Calculated properties

| Crystal | Symmetry | Case | Method | Remark | Result |
|---|---|---|---|---|---|
| orthorhombic BaHgSe<sub>2</sub> | Pmc2<sub>1</sub> | - | BLYP | - | formation energy per atom -1.14 eV atom⁻¹ |
| RbCo2SbBr8 | R-3 | - | r2SCAN+U+rVV10 | - | spacing between the uppermost valence band and the next one of like spin 0.09 eV |
| tetragonal rutile tin(IV) oxide | - | pair made of an Al-for-Sn substitution and a N-for-O substitution | DFT-r2SCAN | Al_Sn–N_O(+3) has rearranged away from the named sites; N_O(+4) may not be converged; the host may rearrange around N_O(+4) | complex binding energy ((Al<sub>Sn</sub>-N<sub>O</sub>)<sup>•••</sup> from Al<sub>Sn</sub>′ + N<sub>O</sub><sup>••••</sup>, isolated defects minus complex) 3.89 eV |
| hexagonal GaNZr<sub>2</sub> | P6<sub>3</sub>/mmc | spin-orbit: if heavy | phonons alone in r2SCAN, at 300 K | - | ρ<sub>ph</sub>(300 K) 29.10 μΩ cm; conduction-electron mean free path at 300 K calculated with r2SCAN plus any correction for spin-orbit interaction 6.6 nm |
| melt-quenched amorphous (ZnO)<sub>0.7</sub>(ZrO<sub>2</sub>)<sub>0.3</sub> | - | - | r2SCAN+rVV10 | a learned potential made the glass | dens. 5.50 g/cc |
| rhombohedral Cl<sub>6</sub>LuRb<sub>3</sub> | R-3 | - | DFT-r2SCAN | - | static k value 5.8 |
| rhombohedral HfO<sub>6</sub>Sr<sub>4</sub> (02-21) | R-3c | outermost layer O, subsurface Sr<sub>2</sub>O (out of Sr<sub>2</sub>O<sub>2</sub>) and O, from the bulk band edges | DFT-HSE06 | - | E<sub>vac</sub> − E<sub>CBM</sub> -0.04 eV |
| monoclinic Ba<sub>3</sub>Se<sub>9</sub>Ta<sub>2</sub> | P2<sub>1</sub>/c | - | r2SCAN+rVV10 | - | formation energy per atom -1.51 eV atom⁻¹ |
| tetragonal NPtSbSr<sub>2</sub> | P4/mmm | - | r2SCAN+rVV10 | - | C<sub>11</sub> 98.1 GPa; C<sub>12</sub> 32.5 GPa; C<sub>13</sub> 32.4 GPa; C<sub>33</sub> 331 GPa; C<sub>44</sub> 25.2 GPa; C<sub>66</sub> 33.6 GPa |
| triclinic B<sub>2</sub>FeO<sub>6</sub>Sn | P-1 | - | r2SCAN+U | - | K/G 2.47; v<sub>l</sub> 7.13 km/s; transverse speed of sound 3.66 km/s; average sound velocity 4.10 km/s; T<sub>Debye</sub> 568 K; theoretical minimum κ<sub>L</sub> 1.7 W/m·K |
| orthorhombic BiMg<sub>5</sub>Pd<sub>6</sub> | Cmmm | - | DFT-r2SCAN | - | L* 80; CIELAB a* 0.00; b* value 9; CIELAB chroma C* 9 |
| tetragonal CuGe<sub>2</sub>Pt<sub>7</sub> | I4/mmm | - | DFT-r2SCAN | - | calculated E<sub>gap</sub> with SO coupling 0.00 eV |
| orthorhombic BaCaMgPSb | Cmc2<sub>1</sub> | - | HSE06 with spin–orbit coupling | - | thermoelectric power of the undoped crystal at 600 K with density-of-states scattering -760 uV/K; thermoelectric power of the undoped crystal at 900 K with density-of-states scattering -530 uV/K |
| monoclinic AlLiO<sub>8</sub>Se<sub>2</sub> | C2/m | - | DFT-r2SCAN | without LO-TO splitting | highest Γ-point phonon frequency 1000 cm^-1 |
| KIBrF | R3m | - | r2SCAN+rVV10 | - | hull distance 59 meV/atom; crystal binding energy relative to isolated atoms 2.67 eV atom⁻¹; mass per unit volume 3.42 g/cc; ΔE<sub>f</sub> with SOC -1.489 eV atom⁻¹ |
| monoclinic BaO<sub>6</sub>ScSrTa | Cm | - | HSE06+BSE | - | binding energy E<sub>b</sub> of the lowest-energy direct exciton 0.513 eV; RI at 589 nm (incl. excitons) 2.241 |
| MnCo2Zn | P4/mmm | - | DFT-r2SCAN | - | C<sub>11</sub> 218 GPa; C<sub>12</sub> 113 GPa; C<sub>13</sub> 108 GPa; C<sub>33</sub> 213 GPa; C<sub>44</sub> 126 GPa; C<sub>66</sub> 154 GPa |
| trigonal CaO<sub>6</sub>SnTe | P312 | conduction electrons | r2SCAN with spin–orbit coupling | - | thermopower S with 1e+18 carriers/cm³ at 600 K -478 uV/K; thermopower S with 1e+19 carriers/cm³ at 600 K -283 uV/K; thermopower S with 1e+20 carriers/cm³ at 600 K -114 uV/K |
| orthorhombic Pt<sub>2</sub>Sr<sub>3</sub>Zn<sub>3</sub> | Cmcm | - | DFT-r2SCAN | - | Sr-4d N(E<sub>F</sub>) per eV per Sr atom 0.64; Pt-5d N(E<sub>F</sub>) per eV per Pt atom 0.17; Zn-3d N(E<sub>F</sub>) per eV per Zn atom 0.007 |
| tetragonal Cd<sub>2</sub>Cl<sub>7</sub>CsNa<sub>2</sub> | I4/mmm | - | r2SCAN+rVV10 | - | average partial charge on cesium by Bader partitioning 0.89 e; average partial charge on sodium by Bader partitioning 0.87 e; average partial charge on cadmium by Bader partitioning 1.24 e; average partial charge on chlorine by Bader partitioning -0.73 e |
| BaNb2O6 | Pbam | (100) surface, 6.1 Å film | DFT-PBEsol | - | E<sub>surf</sub> 0.76 J m⁻² |
| triclinic C<sub>13</sub>H<sub>14</sub>ClNO<sub>7</sub>S | P-1 | - | r2SCAN+rVV10 | - | calculated bandgap 4.33 eV |
| hexagonal AuC<sub>2</sub>GaMn<sub>4</sub> | P-6m2 | - | DFT-r2SCAN | - | V<sub>zz</sub> at the Ga nucleus -10.3 ×10²¹ V/m²; Ga-site field-gradient asymmetry parameter 0.00; size of the Ga NMR quadrupolar coupling C<sub>Q</sub> 42.5 MHz; highest ν<sub>NQR</sub>(Ga) 21.2 MHz; V<sub>zz</sub> at the C nucleus 0.39 ×10²¹ V/m²; C-site field-gradient asymmetry parameter 0.00 |
| cubic Mn<sub>2</sub>Te<sub>4</sub>Zn (110) | Fd-3m | outermost layer a half layer of Te, subsurface Mn | r2SCAN+rVV10 | - | work function Φ 4.96 eV |
| trigonal Cs<sub>2</sub>I<sub>3</sub>K (11-20) | P-3m1 | d<sub>slab</sub> = 10.5 Å | SevenNet-0 (machine-learned potential) | - | E<sub>surf</sub> 0.11 J m⁻² |
| orthorhombic Al<sub>2</sub>GaInP<sub>4</sub> | Amm2 | - | DFT-r2SCAN | - | unit-cell edge length a 3.940 Å; lattice parameter b 7.896 Å; unit-cell parameter c 11.13 Å; mass per unit volume 3.475 g/cc; ⟨d<sub>NN</sub>⟩ 2.384 Å; min. Al–1NN distance 2.343 Å |
| orthorhombic As<sub>2</sub>CoEu | Cmcm | - | DFT-r2SCAN | - | occupied As 4s band center relative to the Fermi level -11.44 eV; number of 4p electrons per arsenic atom in filled states 3.5; occupied As 4p band center relative to the Fermi level -3.75 eV |
| melt-quenched amorphous (ZrO<sub>2</sub>)<sub>0.695</sub>(SiO<sub>2</sub>)<sub>0.158</sub>(Al<sub>2</sub>O<sub>3</sub>)<sub>0.053</sub>(TiO<sub>2</sub>)<sub>0.095</sub> | - | - | r2SCAN+rVV10 | a learned potential made the glass | mean Born effective charge (BEC) on aluminum atoms 3.05 e; mean Born effective charge (BEC) on oxygen atoms -2.35 e; mean Born effective charge (BEC) on silicon atoms 3.61 e; mean Born effective charge (BEC) on titanium atoms 4.47 e; mean Born effective charge (BEC) on zirconium atoms 5.05 e |
| Sc2HoNa3Se6 | C2/m, monoclinic | - | r2SCAN shifted to the HSE06 gap | - | long-wavelength limit of the optical refractive index n<sub>∞</sub> 2.43; ε<sub>∞</sub> 5.91; 589 nm refractive index 2.63; Δn (long-wavelength limit) 0.175; birefringence value (Δn) at λ = 589 nm 0.259; E<sub>onset</sub> (direct absorption, α = 1/μm) 3.10 eV |
| tetragonal MgMo<sub>2</sub>O<sub>4</sub> | I-4m2 | - | DFT-r2SCAN | - | highest magnetic moment on any atom 0.86 Bohr magnetons; volume magnetization μ<sub>0M</sub> 0.00 T |
| TiRuIrGa | F-43m | - | DFT-r2SCAN | without LO-TO splitting | highest Γ-point phonon frequency 254 cm^-1 |
| Os2Se5 | C2/m | - | DFT-r2SCAN | - | formation energy per atom 0.13 eV atom⁻¹ |